DFT results

When a Tb vacancy defect in Sr<sub>2</sub>TbAlSe<sub>5</sub> (strontium terbium aluminum selenide) (space group Cmc2<sub>1</sub>) (at the chemical potential limit most favorable to the defect) is calculated with r²SCAN+rVV10 with HSE06 band edges (remark: further charges may be stable), the ΔH<sub>f</sub> (E<sub>F</sub> = E<sub>VBM</sub> + E<sub>g</sub>/2) is 1.79 eV.
We ran r2SCAN on the (131) surface of CaNiO<sub>3</sub> (calcium nickel oxide) (space group Cmcm) (spin-paired calculation) and found that its E<sub>surf</sub> is 1.35 J m⁻².
We ran r2SCAN on SrPt<sub>2</sub>Si (strontium platinum silicide) (space group R-3m) and found that its logarithmic average phonon frequency ω<sub>log</sub> in r2SCAN is 12.4 meV, its intrinsic London penetration depth calculated with r²SCAN is 40 nm, its intrinsic coherence length ξ<sub>0</sub> from r²SCAN is 487 nm, its relative spread of the superconducting gap Δ<sub>k</sub> across the Fermi surface in r2SCAN is 39 % and its twice the first moment of the Eliashberg function α²F(ω) in r2SCAN is 172 meV².
We ran r2SCAN on Al<sub>2</sub>FeHf<sub>2</sub>Ir<sub>2</sub>Ni (space group P-4m2) and found that its B<sub>0</sub> is 193 GPa.
When Sr2CuO2I2 (space group I4/mmm) is calculated with r²SCAN+rVV10, the rms displacement of I along c at 298 K is 0.118 angstrom and the rms vibrational amplitude of iodine in a direction perpendicular to c at 298 K is 0.103 angstrom.
We ran r²SCAN+rVV10 on AgMg<sub>2</sub>AlSe<sub>4</sub> (silver magnesium aluminum selenide) (space group I-42m) (T/K = 300) and found that its lattice thermal conductivity along the a axis is 2.6 W m-1 K-1, its κ<sub>L</sub>,b is 2.6 W m-1 K-1 and its lattice thermal conductivity κ<sub>l</sub> in the c direction is 2.5 W m-1 K-1.
When Ac<sub>2</sub>MgCrO<sub>6</sub> (actinium magnesium chromium oxide) (space group P2<sub>1</sub>/c) is calculated with r²SCAN+U, the main component V<sub>zz</sub> of the EFG tensor at Mg is -0.70 ×10²¹ V/m², the quadrupole asymmetry parameter for magnesium is 0.80, the Mg quadrupolar coupling constant C<sub>Q</sub> (absolute value) is 3.35 MHz, the highest Mg NQR frequency is 0.917 MHz, the main component V<sub>zz</sub> of the EFG tensor at Cr is -9.19 ×10²¹ V/m² and the quadrupole asymmetry parameter for chromium is 0.11.
When BaNdNpO<sub>6</sub> (barium neodymium neptunium oxide) (space group P-31c) is calculated with r2SCAN (remark: 4f levels left out), the calculated E<sub>g</sub>^dir is 1.53 eV, the calculated band gap in the presence of spin-orbit coupling is 1.14 eV and the calculated minimum direct band gap with spin-orbit coupling is 1.16 eV.